Calculated properties

RbKMnF6 [F-43m] by r2SCAN -> conventional cell volume (Z = 4) 574.2 Å³, volume per atom 15.95 Å³
Cd3Hg4S4Se3 [R3m] by SevenNet-l3i5+D3(BJ) (machine-learned potential) -> conventional cell volume (hexagonal axes) 1143 Å³, number of formula units Z 3, volume per atom 27.22 Å³
MgCoO2 [Pmc2_1] by PBEsol -> conventional cell volume (Z = 2) 92.45 Å³, volume per atom 11.56 Å³
Sc3Au2Zn [P4/mmm] by LDA -> conventional cell volume 108.0 Å³, number of formula units Z 1
La8Ru2Ir3 [C2/m] by r2SCAN -> conventional cell volume 802.1 Å³, number of formula units Z 2, volume per atom 30.85 Å³
CsFeCl4 [I4_1/a] by PBE -> conventional cell volume 886.8 Å³, number of formula units Z 4
BiSb3O6 [Pc] by PBEsol -> conventional cell volume (20 atoms) 335.0 Å³
Ti4CuAgAl6 [C2/m] by HSE06 -> conventional cell volume 374.6 Å³, number of formula units Z 2